DFT results

According to HSE06 with spin-orbit coupling where it matters, averaged at 300 K, over all directions, wurtzite BeSe [P63mc] has a mean hole mass in HSE06 of 0.61 mₑ.